First-principles data

With r2SCAN, we obtain for Mg8Zn2Al in No. 71 an energy above hull of 38 meV/atom, a cohesive energy of 1.85 eV/atom, a states at Fermi level of 0.31 per eV per atom, an unenhanced Sommerfeld coefficient of 8.0 mJ/(mol K²) and a density of 2.62 g/cm³.
With r2SCAN, we obtain for Sc5CBi2Sb in No. 123 an energy above hull of 26 meV/atom, a cohesive energy of 4.74 eV/atom, a states at Fermi level of 0.66 per eV per atom, an unenhanced Sommerfeld coefficient of 14.04 mJ/(mol K²), a density of 6.28 g/cm³ and a formation energy with spin-orbit coupling of -0.852 eV/atom.
Calculations on WMo2 in P-3m1 with r2SCAN yield an energy above hull of 5 meV/atom, a cohesive energy of 6.41 eV/atom, a states at Fermi level of 0.49 per eV per atom, an unenhanced Sommerfeld coefficient of 3.42 mJ/(mol K²), a density of 13.22 g/cm³ and a formation energy with spin-orbit coupling of 0.008 eV/atom.
With r2SCAN, we obtain for Pu3Au4Al2 in No. 12 an energy above hull of 0.0 meV/atom, a cohesive energy of 4.07 eV/atom, a states at Fermi level of 0.83 per eV per atom, an unenhanced Sommerfeld coefficient of 17.73 mJ/(mol K²), a density of 13.17 g/cm³ and a formation energy with spin-orbit coupling of -0.673 eV/atom.
Calculations on ordered Ba0.75Sr0.25Zn2 in No. 156 with r2SCAN yield an energy above hull of 52 meV/atom, a cohesive energy of 1.82 eV/atom, a states at Fermi level of 0.53 per eV per atom, an unenhanced Sommerfeld coefficient of 3.75 mJ/(mol K²) and a density of 5.81 g/cm³.
Calculations on LaTiAsO in No. 129 with r2SCAN yield an energy above hull of 68 meV/atom, a cohesive energy of 5.83 eV/atom, a states at Fermi level of 0.54 per eV per atom, an unenhanced Sommerfeld coefficient of 5.08 mJ/(mol K²) and a density of 5.88 g/cm³.
Calculations on RbNiUS3 in No. 63 with r2SCAN yield an energy above hull of 0.0 meV/atom, a cohesive energy of 4.77 eV/atom, a states at Fermi level of 0.26 per eV per atom, an unenhanced Sommerfeld coefficient of 3.72 mJ/(mol K²), a density of 5.44 g/cm³ and a formation energy with spin-orbit coupling of -1.490 eV/atom.
With r2SCAN, we obtain for MnPdAs6 in No. 12 an energy above hull of 35 meV/atom, a cohesive energy of 3.27 eV/atom, a states at Fermi level of 0.41 per eV per atom, an unenhanced Sommerfeld coefficient of 7.68 mJ/(mol K²) and a density of 6.38 g/cm³.
With r2SCAN, we obtain for Ni12ZnAs3 in No. 123 an energy above hull of 38 meV/atom, a cohesive energy of 4.26 eV/atom, a states at Fermi level of 0.64 per eV per atom, an unenhanced Sommerfeld coefficient of 24.0 mJ/(mol K²) and a density of 9.27 g/cm³.
With r2SCAN, we obtain for V3FeRh4 in Pmc21 an energy above hull of 5 meV/atom, a cohesive energy of 5.44 eV/atom, a states at Fermi level of 0.48 per eV per atom, an unenhanced Sommerfeld coefficient of 9.12 mJ/(mol K²) and a density of 9.61 g/cm³.
Calculations on Mg2Ir5Si3 in No. 36 with r2SCAN yield an energy above hull of 62 meV/atom, a cohesive energy of 5.93 eV/atom, a states at Fermi level of 0.36 per eV per atom, an unenhanced Sommerfeld coefficient of 8.5 mJ/(mol K²), a density of 12.59 g/cm³ and a formation energy with spin-orbit coupling of -0.601 eV/atom.
Calculations on Ti5AgZn4 in No. 123 with r2SCAN yield an energy above hull of 23 meV/atom, a cohesive energy of 3.42 eV/atom, a states at Fermi level of 0.52 per eV per atom, an unenhanced Sommerfeld coefficient of 12.3 mJ/(mol K²) and a density of 6.44 g/cm³.
With r2SCAN, we obtain for HfZn8 in No. 139 an energy above hull of 76 meV/atom, a cohesive energy of 2.09 eV/atom, a states at Fermi level of 0.30 per eV per atom, an unenhanced Sommerfeld coefficient of 6.48 mJ/(mol K²), a density of 8.65 g/cm³ and a formation energy with spin-orbit coupling of -0.075 eV/atom.
With r2SCAN, we obtain for Y7Sc in No. 225 an energy above hull of 76 meV/atom, a cohesive energy of 4.03 eV/atom, a states at Fermi level of 1.30 per eV per atom, an unenhanced Sommerfeld coefficient of 24.40 mJ/(mol K²) and a density of 4.22 g/cm³.
With r2SCAN, we obtain for Mg3Ag4Ga2 in C2/m an energy above hull of 27 meV/atom, a cohesive energy of 2.61 eV/atom, a states at Fermi level of 0.23 per eV per atom, an unenhanced Sommerfeld coefficient of 4.95 mJ/(mol K²) and a density of 6.64 g/cm³.
Calculations on ordered LaIn1.5Ga0.5 in No. 69 with r2SCAN yield an energy above hull of 39 meV/atom, a cohesive energy of 3.65 eV/atom, a states at Fermi level of 0.46 per eV per atom, an unenhanced Sommerfeld coefficient of 3.27 mJ/(mol K²) and a density of 6.77 g/cm³.
With r2SCAN, we obtain for HfNb2Au in P4mm an energy above hull of 95 meV/atom, a cohesive energy of 5.86 eV/atom, a states at Fermi level of 0.83 per eV per atom, an unenhanced Sommerfeld coefficient of 7.80 mJ/(mol K²), a density of 12.49 g/cm³ and a formation energy with spin-orbit coupling of -0.216 eV/atom.
Calculations on Sc4Pd3Sn in No. 166 with r2SCAN yield an energy above hull of 38 meV/atom, a cohesive energy of 4.80 eV/atom, a states at Fermi level of 0.65 per eV per atom, an unenhanced Sommerfeld coefficient of 12.32 mJ/(mol K²), a density of 6.75 g/cm³ and a formation energy with spin-orbit coupling of -0.835 eV/atom.
Calculations on Rh3Bi12Cl2 in No. 70 with r2SCAN+rVV10 yield an energy above hull of 0.0 meV/atom, a cohesive energy of 3.31 eV/atom, a states at Fermi level of 0.08 per eV per atom, an unenhanced Sommerfeld coefficient of 3.4 mJ/(mol K²), a density of 10.06 g/cm³ and a formation energy with spin-orbit coupling of -0.281 eV/atom.
With r2SCAN, we obtain for ordered Mg1.5Zn0.5Au in No. 65 an energy above hull of 28 meV/atom, a cohesive energy of 2.69 eV/atom, a states at Fermi level of 0.27 per eV per atom, an unenhanced Sommerfeld coefficient of 1.92 mJ/(mol K²), a density of 8.45 g/cm³ and a formation energy with spin-orbit coupling of -0.457 eV/atom.
With r2SCAN, we obtain for Hf5O2N5 in No. 12 an energy above hull of 60 meV/atom, a cohesive energy of 7.44 eV/atom, a states at Fermi level of 0.08 per eV per atom, an unenhanced Sommerfeld coefficient of 2.2 mJ/(mol K²), a density of 11.86 g/cm³ and a formation energy with spin-orbit coupling of -2.315 eV/atom.
Calculations on LaMg11Pt in C2/m with r2SCAN yield an energy above hull of 25 meV/atom, a cohesive energy of 2.42 eV/atom, a states at Fermi level of 0.49 per eV per atom, an unenhanced Sommerfeld coefficient of 14.9 mJ/(mol K²), a density of 3.41 g/cm³ and a formation energy with spin-orbit coupling of -0.227 eV/atom.
Calculations on Ti4MoPd in P4/mmm with r2SCAN yield an energy above hull of 60 meV/atom, a cohesive energy of 4.97 eV/atom, a states at Fermi level of 1.14 per eV per atom, an unenhanced Sommerfeld coefficient of 16.20 mJ/(mol K²) and a density of 6.81 g/cm³.
With r2SCAN, we obtain for Ba4Au2In in Cmmm an energy above hull of 60 meV/atom, a cohesive energy of 3.06 eV/atom, a states at Fermi level of 0.89 per eV per atom, an unenhanced Sommerfeld coefficient of 14.63 mJ/(mol K²), a density of 6.51 g/cm³ and a formation energy with spin-orbit coupling of -0.573 eV/atom.